First-principles data

Formula  Theory  Remark  Vibrational entropy at room temperature [k_B per atom]  Zero point energy E_ZP [meV atom⁻¹]
amorphous La-Hf-O-N (cation ratio La:Hf = 59:41, N/(N+O) = 0.28)  r²SCAN+rVV10  a learned potential made the glass  2.96  55.8
amorphous Co–Sc–B–P (55 at.% Co, 6 at.% Sc, 30 at.% B and 9 at.% P)  r2SCAN  a learned potential made the glass  2.54  59.6
amorphous Si-Al-O-N (cation ratio Si:Al = 75:25, N/(N+O) = 0.47)  r²SCAN+rVV10  a learned potential made the glass  1.42  105
amorphous Fe–B (77 at.% Fe and 23 at.% B)  r2SCAN  a learned potential made the glass  2.92  50.7
amorphous Sn–Sb–Te (10 at.% Sn, 14 at.% Sb and 76 at.% Te)  r²SCAN+rVV10  a learned potential made the glass  6.21  16.0
amorphous P–Te–Se (9 at.% P, 40 at.% Te and 51 at.% Se)  r²SCAN+rVV10  a learned potential made the glass  5.47  23.6
amorphous silicon-nitrogen (66 at.% Si and 34 at.% N, 3.3 g/cc)  r²SCAN+rVV10  a learned potential made the glass; the glass is under strong stress  1.71  90.3
amorphous Hf-Al-Si-Zr-O-N (cation ratio Hf:Al:Si:Zr = 76:14:5:5, N/(N+O) = 0.33)  r²SCAN+rVV10  a learned potential made the glass  2.31  72.3
amorphous AlTaOx (Al:Ta = 95:5)  r²SCAN+rVV10  a learned potential made the glass  1.60  90.4
amorphous Hf₀.₅W₀.₂₇Ba₀.₂₃Ox  r²SCAN+rVV10  a learned potential made the glass  2.78  66.2
amorphous Si55Y36Ca9 oxide  r²SCAN+rVV10  a learned potential made the glass  2.06  86.2
amorphous Sn₀.₂₉In₀.₂₈Zr₀.₂₅Ga₀.₁₈Ox  r²SCAN+rVV10  a learned potential made the glass  2.42  66.7
amorphous Ge–As–Te (30 at.% Ge, 32 at.% As and 38 at.% Te)  r²SCAN+rVV10  a learned potential made the glass  5.14  24.0
amorphous Fe–Co–W–B (61 at.% Fe, 19 at.% Co, 5 at.% W and 15 at.% B)  r2SCAN  a learned potential made the glass  3.25  45.0
amorphous Al-Y-Si-Hf-O-N (cation ratio Al:Y:Si:Hf = 45:24:19:12, N/(N+O) = 0.19)  r²SCAN+rVV10  a learned potential made the glass  1.92  84.2
amorphous Sb33Ge7S50Se10  r²SCAN+rVV10  a learned potential made the glass  4.51  32.0
amorphous C:H (39 at.% H, 1.629 g/cc)  r²SCAN+rVV10  a learned potential made the glass  0.743  220
amorphous zirconium silicon titanium oxide (Si/(Zr+Si+Ti) = 0.23, Ti/(Zr+Si+Ti) = 0.19)  r²SCAN+rVV10  a learned potential made the glass  2.08  77.9
amorphous Si-Y-Ca-O-N (cation ratio Si:Y:Ca = 77:18:5, N/(N+O) = 0.43)  r²SCAN+rVV10  a learned potential made the glass  1.68  98.1
amorphous Ge–Sb–Se (24 at.% Ge, 38 at.% Sb and 38 at.% Se)  r²SCAN+rVV10  a learned potential made the glass  5.17  23.6
amorphous Si74Al26 oxynitride with 37% N  r²SCAN+rVV10  a learned potential made the glass  1.44  104
amorphous silicon zirconium germanium oxide (Zr/(Si+Zr+Ge) = 0.21, Ge/(Si+Zr+Ge) = 0.18)  r²SCAN+rVV10  a learned potential made the glass  1.97  92.2
amorphous Zr52Hf25La23 oxide  r²SCAN+rVV10  a learned potential made the glass  2.50  63.9
amorphous Zr₀.₄₃Ta₀.₃₄Hf₀.₂₃Ox  r²SCAN+rVV10  a learned potential made the glass  2.37  69.6